Simulation summary

VGe2 (#180) by PBEsol+DMFT -> largest screened d-shell local moment in the paramagnetic phase 0.312 μ_B, largest equal-time local magnetic moment of any d shell 1.910 μ_B, quasiparticle mass enhancement 1/Z 1.300
MnCu8 (#139) by PBEsol+DMFT (remark: not the ground state) -> largest screened d-shell local moment in the paramagnetic phase 3.579 μ_B, largest equal-time local magnetic moment of any d shell 3.701 μ_B